V₃Cs₄F₁₀ [C2/m, #12]; the learned potential PET-OMATPES, at its own relaxed structure and not DFT's; V (MLIP-relaxed): 18.92 Å³ per atom; ML-potential formation energy at its own relaxed geometry: -3.039 eV atom⁻¹; MLIP E_hull (MLIP-relaxed structure): 9 meV/atom
Mo₃WSeTe₇, two-dimensional (2D) nanosheet, +1.5% biaxial strain in its plane; PET-OMat-S (machine-learned potential); E_strained − E_unstrained: 4.126 meV/atom; mean in-plane 2D stress (positive = tensile): 2.346 N/m